## Cu3NbS4(110) (P-43m)/Cu2O(110) (Pn-3m) stack
r2SCAN+rVV10 with HSE06 band edges results
valence offset (film less substrate): -1.10 eV
conduction offset (film less substrate): -0.473 eV

## Ba2NF(10-14) (R-3m)/BaSnO3(110) (Pm-3m) stack, fit 2
r2SCAN+rVV10 with HSE06 band edges results
valence offset (film less substrate): 2.33 eV
conduction offset (film less substrate): 1.58 eV